## SrZrO3/BaHfxTi1−xO3 (x = 0.25), (001) orientation, at the in-plane lattice constant of NdScO3
a dielectric-dependent hybrid+SOC results
VBO (SrZrO3 relative to BaHf0.25Ti0.75O3): -0.653 eV
calculated bandgap of SrZrO3: 5.878 eV
calculated bandgap of BaHf0.25Ti0.75O3: 3.446 eV

## Zn0.9375Cd0.0625S0.375Se0.625/Ge1−xSnx (x = 0.03125), (110) orientation, at the in-plane lattice constant of Ge
HSE06+SOC results
VBO (Zn0.9375Cd0.0625S0.375Se0.625 relative to Ge0.96875Sn0.03125): -1.746 eV
calculated bandgap of Zn0.9375Cd0.0625S0.375Se0.625: 2.372 eV
calculated bandgap of Ge0.96875Sn0.03125: 0.579 eV

## ZnS1−xTex (x = 0.0625)/AlP, (110) orientation, at the in-plane lattice constant of Al0.9375Ga0.0625P
HSE06+SOC results
VBO (ZnS0.9375Te0.0625 relative to AlP): -0.232 eV
calculated bandgap of ZnS0.9375Te0.0625: 2.776 eV
calculated bandgap of AlP: 2.248 eV

## β-In0.5Ga1.5O3/β-In0.25Ga1.75O3 on β-In0.5Ga1.5O3(001)
a dielectric-dependent hybrid+SOC results
remark: this method failed a lab check: barrier for holes
VBO (β-In0.5Ga1.5O3 relative to β-In0.25Ga1.75O3): 0.0283 eV

## PbSnO3/LaScxY1−xO3 (x = 0.5), (001) orientation, at the in-plane lattice constant of LaSc0.5Y0.5O3
a dielectric-dependent hybrid+SOC results
VBO (PbSnO3 relative to LaSc0.5Y0.5O3): 0.642 eV
calculated bandgap of PbSnO3: 2.931 eV
calculated bandgap of LaSc0.5Y0.5O3: 6.542 eV

## Al0.4375Ga0.5625N/Al0.3125Ga0.6875N on GaN(0001)
HSE06+SOC results
remark: this method failed a lab check: barrier for holes
VBO (Al0.4375Ga0.5625N relative to Al0.3125Ga0.6875N): -0.056 eV

## β-(AlxGa1−x)2O3 (x = 0.375)/β-Al0.75In0.5Ga0.75O3, (−201) orientation, at the in-plane lattice constant of β-Ga2O3
a dielectric-dependent hybrid+SOC results
remark: this method failed a lab check: barrier for holes
VBO (β-Al0.75Ga1.25O3 relative to β-Al0.75In0.5Ga0.75O3): -0.403 eV

## Zn0.9375Cd0.0625S0.25Se0.75/AlP, (110) orientation, at the in-plane lattice constant of GaAs0.1875P0.8125
HSE06+SOC results
VBO (Zn0.9375Cd0.0625S0.25Se0.75 relative to AlP): 0.0569 eV
calculated bandgap of Zn0.9375Cd0.0625S0.25Se0.75: 2.41 eV
calculated bandgap of AlP: 2.24 eV